[DFT (r2SCAN)] Zr₄Co₇Si₆ (space group Im3̄m): maximum local magnetic moment = 0.37 μB, magnetization = 0.04 T, spin polarization ratio at the Fermi energy (absolute value) = 63 %, energy of the lowest non-ferromagnetic order relative to the ferromagnetic state = 10 meV per magnetic atom
[DFT (r2SCAN)] Cu2O (space group Pn-3m), N on O's site next to a vacancy of Cu: binding energy of the complex (isolated defects minus complex) for N_{O}⁰ + V_{Cu}⁻¹ ⇌ (N_{O}-V_{Cu})⁻¹ = -0.24 eV
[r2SCAN+rVV10] Rb₂Ag₂TiSe₄ (space group C222): effective mass of holes in the a direction = 0.48 m₀, effective mass of holes in the c direction = 0.55 m₀, hole effective mass along the b axis = 39 m₀
[DFT (r2SCAN)] AgGaO₂ (silver gallium oxide) (space group R3m): Ag 4d orbital occupancy per atom = 9.8, centre of gravity of the occupied Ag 4d states with respect to the top of the valence band = -2.49 eV, Ga 4s orbital occupancy per atom = 0.5, centre of gravity of the occupied Ga 4s states with respect to the top of the valence band = -5.91 eV, Ga 4p orbital occupancy per atom = 0.7, centre of gravity of the occupied Ga 4p states with respect to the top of the valence band = -3.89 eV
[DFT (r2SCAN)] Ti3Ni5 (space group Ibam): small-sphere absorption in water over the 400–700 nm range = 9.0 μm²/μm³, small-sphere absorption in water over the 700–1350 nm range = 4.0 μm²/μm³
[DFT (r2SCAN)] KSb4F13 (space group I-4): largest thickness-shear coupling k² = 7.5 %, largest thin-film piezoelectric coefficient e31,f = 0.51 C/m², maximum energy harvesting figure of merit = 1.9 GPa
[r2SCAN+rVV10] P-6m2 MoC(10-10) on F-43m AlAs(110) (remark: this method failed a lab check: work of separation): interfacial work of separation = 2.01 J m⁻²
[r2SCAN+U] BaMo(PO4)2 (space group P-3): electron effective mass in the ab plane = 7.1 m₀, conduction-band effective mass along c = 25 m₀
[DFT (r2SCAN)] Mg₇(HPO₄)₄(PO₄)₂ (space group P1̄): me* (DOS) = 0.49 m₀, NC (300 K) = 8.6e+18 cm^-3, E_CB2 − E_CB1 = 2.13 eV, valence-band hole effective mass = 7.7 m₀, hole DOS mass mdh = 8.6 m₀, effective DOS Nv (T = 300 K) = 6.4e+20 cm^-3
[hybrid DFT (HSE06)] BaSe3 (space group P-421m), As on Se's site, site 2c at 0 0.5 0.17: charge-state transition level (+1/0) referenced to the VBM = 0.48 eV, donor ionization energy (+1/0) = 1.44 eV, acceptor ionization energy (0/−1) = 0.94 eV, charge-state transition level (0/−1) under the CBM = 0.97 eV
[DFT (r2SCAN)] CaHfNi₂Al₄ (space group Amm2): EFG tensor eigenvalue Vzz for Ca = -2.39 ×10²¹ V/m², Ca-site field-gradient asymmetry parameter = 0.84, absolute value of eQV_zz/h at the calcium nucleus = 2.36 MHz, maximum calcium nuclear quadrupole resonance (NQR) frequency = 0.467 MHz, EFG tensor eigenvalue Vzz for Hf = -23.1 ×10²¹ V/m², Hf-site field-gradient asymmetry parameter = 0.61
[hybrid DFT (HSE06)] Rb₂In₂(Te₄O₁₀)(TeO₃)₂ (space group P1̄), In-on-Rb antisite (remark: further charges may be stable): charge-state transition level (+2/0) referenced to the VBM = 1.69 eV, charge-state transition level (+2/0) under the CBM = 2.62 eV
[DFT (PBEsol)] NbCo6Ti5 (space group Cmmm): formation energy = -0.34 eV atom⁻¹
[DFT (r2SCAN)] Sr₁₂Si₃GeO₄ (space group Pm), +3% axial strain in the [001] direction: me* = 0.23 m₀
[DFT (PBEsol)] K₂AgOI (space group P4/mmm): static dielectric constant ε0 = 8.0
[DFT (r2SCAN)] PuTcB2 (space group Pnma): mean atoms-in-molecules (AIM) basin volume for Pu = 17.6 Å³, mean atoms-in-molecules (AIM) basin volume for Tc = 15.3 Å³, mean atoms-in-molecules (AIM) basin volume for B = 8.8 Å³